Q: What does r²SCAN+rVV10 give for ilmenite-type TiNiO3 (remark: not the ground state)?
A: The total magnetic moment is 2.0 μB per formula unit.

Task: estimate the r²SCAN+rVV10 result for TlAcTe2 (thallium actinium telluride) (R-3m).
Answer: total magnetic moment 0.00 μB/formula unit

Q: What does LDA give for xenotime yttrium(III) phosphate (I41/amd)?
A: The total magnetic moment is 0.00 μB per formula unit.

Q: What does r²SCAN give for Ba4Mn2Hf2O11 (barium manganese hafnium oxide) (P42/mmc)?
A: The magnetic moment per formula unit is 0.00 μB.

Task: estimate the r²SCAN+rVV10 result for ZnIn2SnP4 (I-42m).
Answer: total spin moment per formula unit 0.00 μB

Q: What does BEEF-vdW give for CrWTiHf2N5 (Imm2) (remark: another spin order may be lower)?
A: The magnetic moment is 1.76 μB per formula unit.

Task: estimate the r²SCAN result for La4Cd2TlIn intermetallic (R-3m).
Answer: magnetic moment 1.79 μB per formula unit

Task: estimate the r²SCAN+rVV10 result for K3Y2Zr4Co4Bi5Se2 (R3m).
Answer: total magnetic moment per formula unit 0.00 μB

Task: estimate the r²SCAN+rVV10 result for CsSb3F10 (C2/m).
Answer: net magnetic moment 0.00 μB per formula unit

Task: estimate the r²SCAN result for Mn2CoCuSb2 (manganese cobalt copper antimonide) (P-4m2).
Answer: magnetic moment 8.05 μB per formula unit

Q: What does r²SCAN+U give for Ni2PtO4 (nickel platinum oxide) (P4122)?
A: The net moment per formula unit is 0.00 μB.

Task: estimate the r²SCAN+rVV10 result for Ba6RuTe2 (barium ruthenium telluride) (Fm-3m).
Answer: net moment 0.00 μB/formula unit